Simulation summary

compound & symmetry & theory & MAE per unit volume K in r2SCAN with self-consistent spin-orbit coupling [MJ/m³] & MAE per magnetic atom (r2SCAN, self-consistent) [meV] \\
\hline
MnScCr2Te6 (manganese scandium chromium telluride) & No. 162 & r2SCAN with spin-orbit coupling, self-consistent & -3.53 & -1.970 \\